Calculated properties

Task: estimate the PET-MAD-S 1.6 (machine-learned potential) result for mercury zinc selenide (Hg₃Zn₂Se₅) in Cm.
Answer: volume of the unit cell (20 atoms) 533.4 Å³

Q: What does r²SCAN+rVV10 give for nickel titanium telluride (NiTiTe₂) in Pmna?
A: The volume of the unit cell (Z = 4) is 363.2 Å³.

Task: estimate the r²SCAN result for V₄GaSn intermetallic in P4/mmm.
Answer: unit cell volume 88.17 Å³ and number of atoms in the cell 6

Q: What does SevenNet-0 (machine-learned potential) give for Rh₂Co₅Ni intermetallic in R3m?
A: The unit cell volume (hexagonal axes, 24 atoms) is 282.1 Å³.